Computed values

Crystal & Space group & Theory & Result \\
\hline
Pt₆Mn₅Fe & C2/m, monoclinic & MACE-MPA-0 (machine-learned potential) & unit cell volume (24 atoms) 357.0 Å³ \\
LaLuSe3 & Pnma & DFT-r2SCAN & cell volume (20 atoms) 550.1 Å³ \\
chalcopyrite CuBSe₂ & - & HSEsol & unit cell volume 264.0 Å³; number of atoms in the cell 16 \\
Li₂ZrWO₆ & R3, rhombohedral & DFT-PBEsol & unit cell volume (hexagonal axes, Z = 3) 320.5 Å³ \\